Simulation summary

* Ru2Pt3 (R-3m, rhombohedral): r2SCAN reflectance (450 nm) 74 %, reflectance (550 nm) 78 %, reflectance (633 nm) 82 %, reflectance (650 nm) 82 %
* CeCd3 (Fm-3m, cubic): r2SCAN reflectance (450 nm) 47 %, reflectance (550 nm) 54 %, reflectance (633 nm) 57 %, reflectance (650 nm) 57 %